Calculated properties

| formula | space group | method | onset of direct absorption at 1 per μm [eV] | calculated onset above band gap [eV] | onset of direct absorption at 10 per μm [eV] | direct absorption at 589 nm [per μm] | efficiency of an ideal solar cell 0.5 μm thick by direct absorption [%] |
|---|---|---|---|---|---|---|---|
| indium orthotantalate (InTaO$_{4}$) | C2/m | r²SCAN shifted to the HSE06 gap | 5.87 | 0.68 | 6.11 | 0.00 | 0.0 |